Calculated properties

When intermetallic BaYPb [I4/mmm] is calculated with PET-MAD-S 1.6 (machine-learned potential), the Hill-averaged shear modulus G<sub>H</sub> is 20.40 GPa, the Young's modulus (Voigt–Reuss–Hill average) is 50.65 GPa, the elastic stiffness constant C<sub>11</sub> is 58.80 GPa, the elastic stiffness constant C<sub>12</sub> is 26.91 GPa, the elastic stiffness constant C<sub>13</sub> is 17.42 GPa and the elastic stiffness constant C<sub>33</sub> is 54.14 GPa. We ran PBEsol on ordered Mg<sub>0.25</sub>Hg<sub>0.75</sub>S<sub>0.25</sub>Te<sub>0.75</sub> [R3m] and found that its Hill-averaged shear modulus G<sub>H</sub> is 12.27 GPa, its Young's modulus (Voigt–Reuss–Hill average) is 33.57 GPa, its elastic stiffness constant C<sub>11</sub> is 63.32 GPa, its elastic stiffness constant C<sub>12</sub> is 34.29 GPa, its elastic stiffness constant C<sub>13</sub> is 29.55 GPa and its elastic stiffness constant C<sub>33</sub> is 68.81 GPa.